{"formula": "MnNb4Ta3", "sg": "P4/mmm", "case": "(110) slab, 9.1 Å slab", "xc": "DFT-r2SCAN", "remark": "doubtful: the cells may be in different spin or electronic states, so their differences needn't come from the stated change", "work function [eV]": 4.6}
{"formula": "S7Y5", "sg": "C2/m", "case": "(101) slab", "xc": "r2SCAN+rVV10", "work function [eV]": 3.9}
{"formula": "Ba8Mg", "sg": "I4/mmm", "case": "(110) slab, 10.1 Å slab", "xc": "DFT-PBEsol", "work function [eV]": 2.6}
{"formula": "ErPm3", "sg": "P63/mmc", "case": "(10-10) slab", "xc": "DFT-PBEsol", "work function [eV]": 3.2}